{"formula": "monoclinic AlGa3SbAs3", "sg": "#6", "xc": "r²SCAN", "average distance from As to its 4 nearest neighbors [Å]": 2.477, "average distance from Sb to its 4 nearest neighbors [Å]": 2.601}